DFT results

ThS (Fm-3m, no. 225) | PBE | mass per unit volume: 9.39 g/cm³ | energy above the convex hull of competing phases: -213 meV per atom | E_coh: 6.53 eV atom⁻¹ | DOS(EF): 0.68 per eV per atom; vs experimental value: density = 9.54 g/cm³ (NaCl type, X-ray density, X-ray diffraction), cohesive energy = 6.55 eV per atom (heat of atomization)
K2SeS2 (P21, no. 4) | r²SCAN | mass per unit volume: 2.54 g/cm³ | energy above the convex hull of competing phases: 23 meV per atom | E_coh: 2.96 eV atom⁻¹
MgGa2 (Fd-3m, no. 227) | r²SCAN | mass per unit volume: 4.93 g/cm³ | E_coh: 2.50 eV atom⁻¹ | DOS(EF): 0.319 per eV per atom
RePt (P4/mmm, no. 123) | r²SCAN | mass per unit volume: 21.40 g/cm³ | E_coh: 6.58 eV atom⁻¹ | DOS(EF): 0.99 per eV per atom